First-principles data

Co3Cd4Sn3 (Im-3m)
functional: DFT (r2SCAN)
net magnetic moment μ: 0.06 μB/atom

BaAu2P (I-4m2)
functional: r2SCAN+rVV10
Ba 5d partial density of states at the Fermi level per eV per Ba atom: 0.51
Au 5d partial density of states at the Fermi level per eV per Au atom: 0.088
P 3p partial density of states at the Fermi level per eV per P atom: 0.40

F-43m BeTe(110) on P63/mmc MoSe2(0001)
functional: r2SCAN+rVV10 with HSE06 band edges
valence band offset ΔEv (positive if lower in MoSe2): -0.165 eV
conduction band offset ΔEc (positive if lower in MoSe2): 0.817 eV

yttrium orthoaluminate (Pnma, no. 62), p-type conduction
functional: HSE06 with spin–orbit coupling
600 K Seebeck coefficient when doped to 1e+18 carriers per cubic centimeter: 781 uV/K
600 K Seebeck coefficient when doped to 1e+19 carriers per cubic centimeter: 583 uV/K
600 K Seebeck coefficient when doped to 1e+20 carriers per cubic centimeter: 388 uV/K
600 K Seebeck coefficient when doped to 1e+21 carriers per cubic centimeter: 207 uV/K

LiLa2TcO6 (P2_1/c, no. 14)
functional: DFT (r2SCAN)
Curie temp.: 33 K
mean-field ordering temperature: 46 K
asymptotic Curie temperature: 46 K
bandwidth of the spin-wave dispersion: 29 meV
spin-wave stiffness: 47 meV Å²
exchange stiffness constant: 0.31 pJ/m

PbGaO(BO3) (Pnma)
functional: DFT (r2SCAN)
Pb 6s orbital occupancy per atom: 1.7
barycentre of the filled part of the Pb 6s band referenced to the valence band edge Ev: -5.33 eV
Pb 6p orbital occupancy per atom: 1.0
barycentre of the filled part of the Pb 6p band referenced to the valence band edge Ev: -2.55 eV
Ga 4s orbital occupancy per atom: 0.5
barycentre of the filled part of the Ga 4s band referenced to the valence band edge Ev: -6.13 eV

ZnNiTe (R3m, no. 160)
functional: r2SCAN+rVV10
Zn 3d orbital occupancy per atom: 10
centre of gravity of the occupied Zn 3d states with respect to the Fermi energy: -7.31 eV
Ni 3d orbital occupancy per atom: 9.0
centre of gravity of the occupied Ni 3d states with respect to the Fermi energy: -1.83 eV
Te 5s orbital occupancy per atom: 1.9
centre of gravity of the occupied Te 5s states with respect to the Fermi energy: -11.45 eV

Ag3Ga(PO4)2 (C2/m)
functional: G0W0 with spin-orbit coupling
calculated electronic band gap: 3.72 eV

α-diplatinum silicide
functional: DFT (LDA)
bulk modulus K: 243 GPa

LaSnBi2 (P4/mmm, no. 123)
functional: r2SCAN+rVV10
first-neighbor distance r(La–Bi): 3.45 Å
first-neighbor distance r(Sn–Bi): 3.45 Å

NpV2PoO8 (Cm, no. 8), 237Np Mössbauer effect
functional: DFT (r2SCAN)
isomeric shift of Np referred to NpAl2: 19 mm/s

CaCuScSeS2 (Cmcm), electrons
functional: HSE06 with spin–orbit coupling
peak τ-scaled power factor σS²/τ at 300 K: 5.1 ×10¹⁰ W/(m K² s)
peak τ-scaled power factor σS²/τ at 600 K: 15 ×10¹⁰ W/(m K² s)
peak τ-scaled power factor σS²/τ at 900 K: 28 ×10¹⁰ W/(m K² s)